[GGA-PBEsol] BiTi2AlO6 (space group #107) (remark: another spin order may be lower): total spin moment = 0.92 μB/formula unit
[r2SCAN+rVV10] AlCo2Cr (space group #139) (remark: another spin order may be lower): magnetic moment = 3.00 μB per formula unit
[GGA-PBEsol] Mn2Co3RuSn2 (space group Fmmm) (remark: another spin order may be lower): net magnetic moment = 9.01 μB/formula unit
[r2SCAN+D4] Zr3O4SeS (space group P4mm): magnetic moment per formula unit = 0.00 μB
[r2SCAN+U] manganese(III) fluoride (MnF3) (space group #65): magnetic moment = 4.0 μB/formula unit
[GGA-PBE] CuYbGeH (space group #129): magnetic moment = 0.00 μB/formula unit
[r²SCAN] Bi2FeAlO6 (space group C2/m) (remark: doubtful; other calculations of this phase find no net moment): magnetic moment per formula unit = 2.48 μB
[r²SCAN] AuWNb2 (space group #129): total spin moment = 0.00 μB/formula unit
[r²SCAN] NbC6 (space group #166): net moment = 0.00 μB/formula unit
[r²SCAN] NiVB3 (space group #141): magnetic moment = 0.00 μB/formula unit
[r²SCAN] FeTi2Sb (space group #11): magnetic moment = 0.00 μB/formula unit
[r²SCAN] Co4CrTi3Si4 (space group #6): total spin moment = 0.01 μB per formula unit